Simulation summary

intermetallic VWMnCo9 [R3m, no. 160]
functional: r2SCAN
sizes of spin moments (with spin-orbit coupling, V): 1.51 μB
sizes of spin moments (with spin-orbit coupling, W): 0.36 μB
sizes of spin moments (with spin-orbit coupling, Mn): 3.48 μB
net spin moment (with spin-orbit coupling): 13.08 μB per formula unit

SrV3O7 (strontium vanadium oxide) [Pnma, no. 62], at 300 K
functional: r2SCAN+U
cubic forces at classical thermal displacements percent of harmonic: 16
four phonon percent of heat carrying phonons scattering: 10
tunnelling percent of conductivity: 13

SmDyEr2N4 [P2/m]
functional: r2SCAN
remark: 4f levels left out
computed least direct gap: 0.32 eV

HfIrZn [Cmcm]
functional: r2SCAN
spin polarisation of the current, negative for the minority spin: 0.00 %
lowest plasma frequency of any direction: 3.53 eV
highest plasma frequency of any direction: 6.41 eV
resistivity times mean free path: 14.4 10⁻¹⁶ Ω m²
resistivity times mean free path, along the best axis: 10.2 10⁻¹⁶ Ω m²
resistivity times mean free path, along the worst axis: 26.7 10⁻¹⁶ Ω m²

ZnNiGaO4 (zinc nickel gallium oxide) [C2/c, no. 15]
functional: r2SCAN+U and HSE06
strongest infrared line: 382 cm-1
strongest infrared line's intensity: 718 km/mol
total infrared intensity: 3512 km/mol
highest polar longitudinal frequency: 688 cm-1

MoSi2-type AlCr2, at 2 GPa
functional: PBEsol
volume: 12.1 Å³/atom

Ni2O3 [R-3c]
functional: r2SCAN+U
volume: 9.1 Å³/atom

intermetallic Mg2NiGa6 [C2/m, no. 12]
functional: r2SCAN
reflectance (450 nm): 70 %
reflectance (550 nm): 71 %
reflectance (633 nm): 73 %
reflectance (650 nm): 73 %